{"compound": "MnFe5GeGa", "space_group": "Amm2", "method": "DFT-HSE06", "remark": "doubtful", "cell volume (16 atoms) [Å³]": 216.5}